Simulation summary

In4Pb (P-3m1) | WC | conventional cell volume (Z = 1) 135.8 Å³ | volume per atom 27.17 Å³
BaCaPt (P4/nmm) | DFT (PBEsol) | conventional cell volume 179.2 Å³ | number of formula units Z 2
Pb2SnHg2S5 (R3m) | DFT (PBEsol) | conventional cell volume (hexagonal axes) 691.1 Å³ | number of formula units Z 3
Hf3ZrZn2N2 (Cm) | hybrid DFT (HSE06) | conventional cell volume (16 atoms) 251.6 Å³
K6HCl3 (P3m1) | r2SCAN+rVV10 | conventional cell volume 365.6 Å³ | number of atoms in the cell 10 | volume per atom 36.56 Å³
K2Tl3PuO6 (C2/m) | DFT (r2SCAN) | conventional cell volume (24 atoms) 455.0 Å³
Li2ZnGeS2Se2 (Fmm2) | SevenNet-l3i5 (machine-learned potential) | conventional cell volume 704.6 Å³ | number of formula units Z 4 | volume per atom 22.02 Å³
Al2PtPd (P4/mmm) | MACE-MPA-0 (machine-learned potential) | conventional cell volume (Z = 1) 57.84 Å³
Cd4ZnO5 (R3m) | MACE-MPA-0 (machine-learned potential) | conventional cell volume (hexagonal axes) 481.7 Å³ | number of formula units Z 3 | volume per atom 16.06 Å³
TbPdGe (Imm2) | DFT (r2SCAN) | conventional cell volume (36 atoms) 702.4 Å³
LaBi3Ni4O12 (P1) | r2SCANh | conventional cell volume 233.0 Å³ | number of formula units Z 1
HfNb4C2N3 (R3m) | PET-MAD-S 1.6 (machine-learned potential) | conventional cell volume (hexagonal axes, 30 atoms) 338.3 Å³ | volume per atom 11.28 Å³
szomolnokite (FeSO4·H2O) (C2/c) | r2SCAN+D4 | conventional cell volume 358.2 Å³ | number of formula units Z 4
WMoGeSi3 (P4mm) | DFT (r2SCAN) | conventional cell volume 82.77 Å³ | number of atoms in the cell 6
Sn2GeSi6C (Cm) | hybrid DFT (HSE06) | conventional cell volume (Z = 2) 414.5 Å³
BiInGa2O6 (R3) | DFT (PBE) | conventional cell volume (hexagonal axes, 30 atoms) 372.8 Å³ | volume per atom 12.43 Å³
LaV2Si2C (P4/mmm) | OFR2 | conventional cell volume 91.40 Å³ | number of atoms in the cell 6
LiHgAsO4 (I-4) | optB86b-vdW | conventional cell volume (Z = 2) 207.6 Å³
A15 V3Ga (Pm-3n) | r2SCAN+D3 | conventional cell volume (8 atoms) 109.0 Å³ | volume per atom 13.63 Å³
MnCoAl2 (P4/mmm) | DFT (PBE) | conventional cell volume 48.60 Å³ | number of formula units Z 1 | volume per atom 12.15 Å³
CaSnS3 (Pnma) | DFT (PBEsol) | conventional cell volume (20 atoms) 438.5 Å³
PbRu2S6 (P-31m) | DFT (r2SCAN) | conventional cell volume (Z = 1) 169.7 Å³
Li3MgS8 (R-3) | DFT (r2SCAN) | conventional cell volume (hexagonal axes) 673.2 Å³ | number of atoms in the cell 36 | volume per atom 18.70 Å³
Td-NbIrTe4 (Pmn21) | r2SCAN+rVV10 | conventional cell volume (24 atoms) 638.4 Å³